Calculated properties

omeiite (OsAs2) (space group Pnnm, no. 58) by G0W0@r²SCAN → min. Eg^dir (G0W0, r2SCAN start) 1.29 eV, difference between the direct and fundamental band gaps (G0W0 from r2SCAN) 0.28 eV